Computed values

We ran GGA-PBEsol on In16ReTi47 (space group No. 8) and found that its unit cell volume (Z = 2) is 2226 Å³ and its volume per atom is 17.39 Å³.
We ran GGA-PBEsol on CdPbTe2 (space group No. 166) and found that its unit cell volume (hexagonal axes, 12 atoms) is 360.4 Å³.
We ran r²SCAN on ordered W0.5Mo0.5O3 (space group No. 103) and found that its unit cell volume is 216.9 Å³, its number of atoms in the cell is 16 and its volume per atom is 13.55 Å³.
When BiTe (space group Fm-3m) is calculated with SCAN, the unit cell volume is 265.2 Å³, the number of formula units Z is 4 and the volume per atom is 33.15 Å³.
We ran PET-OMat-S (machine-learned potential) on NiFeB2 (space group No. 11) and found that its unit cell volume (8 atoms) is 63.54 Å³.
When Sc2VMoC4 (space group P63/mmc) is calculated with GGA-PBEsol, the unit cell volume (16 atoms) is 170.2 Å³ and the volume per atom is 10.64 Å³.
We ran PET-OMat-S+D3(BJ) (machine-learned potential) on Na3WO3F3 (space group R3) and found that its unit cell volume (hexagonal axes) is 406.1 Å³ and its number of formula units Z is 3.
We ran PET-OMAD-S (machine-learned potential) on zircon-type lutetium orthovanadate (space group No. 141) and found that its unit cell volume (Z = 4) is 309.2 Å³.
When Ta2AlC MAX phase (space group P63/mmc) is calculated with r²SCAN, the unit cell volume is 114.1 Å³ and the number of formula units Z is 2.
We ran r²SCAN on InCr4GeN2 (space group No. 187) and found that its unit cell volume is 102.0 Å³ and its number of formula units Z is 1.
We ran r²SCAN on Cu8BaP4 (space group No. 87) and found that its unit cell volume is 394.7 Å³, its number of formula units Z is 2 and its volume per atom is 15.18 Å³.
When Ga2AsN (space group P-4m2) is calculated with optB88-vdW, the unit cell volume (4 atoms) is 69.98 Å³.
When MoGa3Te5 (space group No. 149) is calculated with r2SCAN+rVV10, the unit cell volume (36 atoms) is 1069 Å³.
We ran r²SCAN on MnCaAs2 (space group No. 44) and found that its unit cell volume is 340.0 Å³ and its number of atoms in the cell is 16.
We ran r²SCAN on Nb4N5 (space group No. 87) and found that its unit cell volume is 202.6 Å³, its number of atoms in the cell is 18 and its volume per atom is 11.25 Å³.
When FeCu2SiSe4 (space group No. 121) is calculated with r²SCAN, the unit cell volume is 336.8 Å³ and the number of atoms in the cell is 16.
When Au3AgTa6 (space group No. 38) is calculated with r²SCAN, the unit cell volume (Z = 2) is 350.7 Å³.
We ran r²SCAN on BiAg4P10 (space group No. 160) and found that its unit cell volume (hexagonal axes, Z = 3) is 941.0 Å³.
When Zr2Sn (space group Pnma) is calculated with r²SCAN, the unit cell volume is 268.1 Å³, the number of formula units Z is 4 and the volume per atom is 22.34 Å³.
We ran revPBE+D3 on wurtzite AlN (space group P63mc) and found that its unit cell volume is 42.10 Å³ and its number of atoms in the cell is 4.
When YGa3Ge (space group P-1) is calculated with r²SCAN, the unit cell volume is 1382 Å³, the number of atoms in the cell is 70 and the volume per atom is 19.74 Å³.
We ran r²SCAN on indium gallium zinc oxide (space group No. 12) and found that its unit cell volume is 326.2 Å³ and its number of atoms in the cell is 28.
When rhombohedral boron carbide (space group No. 166) is calculated with SCAN, the unit cell volume (hexagonal axes, 45 atoms) is 329.4 Å³ and the volume per atom is 7.320 Å³.
When FeSb (space group P63/mmc) is calculated with MACE-MPA-0 (machine-learned potential), the unit cell volume is 70.74 Å³ and the number of formula units Z is 2.
We ran SevenNet-l3i5 (machine-learned potential) on CsSrCO3F (space group P-6m2) and found that its unit cell volume is 127.5 Å³, its number of formula units Z is 1 and its volume per atom is 18.22 Å³.
When InTl3Cl4 (space group No. 229) is calculated with r2SCAN+rVV10, the unit cell volume is 435.0 Å³, the number of formula units Z is 2 and the volume per atom is 27.19 Å³.
When Ag2LaMg (space group No. 225) is calculated with WC, the unit cell volume (16 atoms) is 365.7 Å³.
We ran MACE-MPA-0 (machine-learned potential) on zirconium silicate (space group No. 216) and found that its unit cell volume (24 atoms) is 579.1 Å³.
We ran r²SCAN on GaMn6ScGe5 (space group No. 187) and found that its unit cell volume (13 atoms) is 186.0 Å³ and its volume per atom is 14.31 Å³.
We ran r²SCAN on GaLi3SiO5 (space group No. 33) and found that its unit cell volume (40 atoms) is 404.8 Å³.
We ran GGA-PBEsol on ordered Ta0.5Nb0.5N (space group No. 187) and found that its unit cell volume (4 atoms) is 42.55 Å³ and its volume per atom is 10.64 Å³.
We ran GGA-PBE on ordered LuSc0.5In0.5N2 (space group No. 119) and found that its unit cell volume is 209.4 Å³ and its number of atoms in the cell is 16.